{"compound": "Cu4Ga", "space_group": "I-42m, #121", "method": "BEEF-vdW", "unit cell volume [Å³]": 147.3, "number of formula units Z": 2}
{"compound": "Ag5PS4", "space_group": "Cmc21", "method": "PBEsol", "unit cell volume [Å³]": 775.6, "number of formula units Z": 4, "volume per atom [Å³]": 19.39}
{"compound": "CsKZn2As2", "space_group": "P-3m1", "method": "r²SCAN", "unit cell volume (6 atoms) [Å³]": 170.2, "volume per atom [Å³]": 28.37}
{"compound": "MnRuO3", "space_group": "P-1", "method": "r²SCAN+rVV10", "unit cell volume [Å³]": 103.0, "number of atoms in the cell": 10}
{"compound": "AgCu9", "space_group": "Pmmm, #47", "method": "r²SCAN", "unit cell volume [Å³]": 120.6, "number of atoms in the cell": 10}
{"compound": "ZnMnCrTe3", "space_group": "P3m1, #156", "method": "r²SCAN+rVV10", "unit cell volume (78 atoms) [Å³]": 1961, "volume per atom [Å³]": 25.14}
{"compound": "InRe3Te4Br2", "space_group": "C2/m, #12", "method": "r²SCAN+rVV10", "unit cell volume [Å³]": 1108, "number of atoms in the cell": 40}
{"compound": "ordered InP0.5As0.5", "space_group": "Cm, #8", "method": "GFN1-xTB (tight binding)", "unit cell volume (24 atoms) [Å³]": 654.1}
{"compound": "Ti4CN", "space_group": "I-4m2, #119", "method": "PBEsol", "unit cell volume [Å³]": 152.3, "number of formula units Z": 2, "volume per atom [Å³]": 12.69}
{"compound": "Ni", "space_group": "Fm-3m", "method": "PBE", "unit cell volume [Å³]": 43.29, "number of atoms in the cell": 4, "volume per atom [Å³]": 10.82}
{"compound": "NiAu2CdZn4", "space_group": "R-3m", "method": "PBEsol", "unit cell volume (hexagonal axes, 24 atoms) [Å³]": 356.0}
{"compound": "SrGaP", "space_group": "P4/nmm, #129", "method": "MACE-MPA-0 (machine-learned potential)", "unit cell volume [Å³]": 163.6, "number of atoms in the cell": 6}
{"compound": "Pt6In2SnSb", "space_group": "P-6m2", "method": "GAM", "unit cell volume (Z = 1) [Å³]": 198.9, "volume per atom [Å³]": 19.89}
{"compound": "CuSnNS", "space_group": "R-3m, #166", "method": "r²SCAN", "unit cell volume (hexagonal axes) [Å³]": 358.2, "number of atoms in the cell": 24}
{"compound": "ZnIn2GeN4", "space_group": "I-42m", "method": "r²SCAN", "unit cell volume (Z = 2) [Å³]": 214.1}
{"compound": "GdRh5H3", "space_group": "P-6m2, #187", "method": "r²SCAN", "unit cell volume [Å³]": 107.3, "number of formula units Z": 1}
{"compound": "WCo2B4", "space_group": "Immm, #71", "method": "PET-OMat-S (machine-learned potential)", "unit cell volume [Å³]": 115.8, "number of formula units Z": 2}
{"compound": "fluorite-type LuH2", "method": "PBEsol", "unit cell volume (Z = 4) [Å³]": 122.3}
{"compound": "2H-WSe2", "method": "B3LYP", "remark": "it relaxed far from the starting structure", "unit cell volume [Å³]": 220.0, "number of formula units Z": 2, "volume per atom [Å³]": 36.66}
{"compound": "A7 Sb", "method": "PBE", "unit cell volume (hexagonal axes, 6 atoms) [Å³]": 195.0, "volume per atom [Å³]": 32.49}
{"compound": "Ni3Cu2Zn3", "space_group": "Immm, #71", "method": "r²SCAN", "unit cell volume [Å³]": 185.9, "number of formula units Z": 2, "volume per atom [Å³]": 11.62}
{"compound": "Ruddlesden-Popper Ba3Zr2S7", "space_group": "P4_2/mnm, #136", "method": "r²SCAN0", "unit cell volume [Å³]": 1283, "number of atoms in the cell": 48}
{"compound": "TiRu6Ge3Si3", "space_group": "P3m1, #156", "method": "MACE-MPA-0 (machine-learned potential)", "unit cell volume [Å³]": 194.2, "number of atoms in the cell": 13}
{"compound": "UPdCu4", "space_group": "F-43m, #216", "method": "r²SCAN", "unit cell volume (Z = 4) [Å³]": 339.5}